First-principles data

1. rhombohedral Ag3Cu (space group R-3m, #166): DFT-PBEsol conventional cell volume (hexagonal axes) 185.4 Å³, number of formula units Z 3, volume per atom 15.45 Å³